Simulation summary

LuPdAs [P-62m, no. 189]
functional: r²SCAN
cell volume V (Z = 3): 165.4 Å³

ZnGa2SiAs4 [I-42m, no. 121]
functional: LDA
volume of the unit cell (16 atoms): 344.5 Å³

BaSr4Zn [P4/mmm, no. 123]
functional: r²SCAN
cell volume (6 atoms): 288.6 Å³

Zr2Rh5Ga [Pbam, no. 55]
functional: r²SCAN
cell volume: 244.0 Å³
number of atoms in the cell: 16
volume per atom: 15.25 Å³

Li3BeH5 [P-43m, no. 215]
functional: r²SCAN
cell volume: 74.25 Å³
number of atoms in the cell: 9
volume per atom: 8.250 Å³

chalcopyrite MgSiP2
functional: rVV10
volume of the conventional unit cell (16 atoms): 340.6 Å³

VCl3 [R-3, no. 148]
functional: PBE+U
unit-cell volume (hexagonal axes): 684.0 Å³
number of formula units Z: 6

ZrCl4 [P2/c, no. 13]
functional: PBE+D3(BJ)
volume of the unit cell (10 atoms): 275.5 Å³
volume per atom: 27.55 Å³

LaCuSi [P63/mmc, no. 194]
functional: r²SCAN
volume of the unit cell: 128.9 Å³
number of atoms in the cell: 6

K2PdS2 [Pbam, no. 55]
functional: PET-OMAD-S (machine-learned potential)
volume of the unit cell: 238.6 Å³
number of atoms in the cell: 10

Ge7Si [P3m1]
functional: GFN1-xTB (tight binding)
conventional cell volume: 192.1 Å³
number of formula units Z: 1
volume per atom: 24.02 Å³

IrInO4 [P2/c]
functional: SevenNet-l3i5 (machine-learned potential)
cell volume V: 146.3 Å³
number of formula units Z: 2

Sr4Au2O [I4/mmm, no. 139]
functional: r²SCAN
volume of the conventional unit cell (14 atoms): 399.7 Å³

Al3Sc4N7 [C2/m, no. 12]
functional: PET-OMAD-S (machine-learned potential)
volume of the conventional unit cell: 279.2 Å³
number of atoms in the cell: 28

Sn2Se5 [C2/m, no. 12]
functional: HSE06
unit cell volume (Z = 2): 431.2 Å³

YRh2P2 [P4/nmm, no. 129]
functional: r²SCAN
cell volume V (Z = 2): 158.9 Å³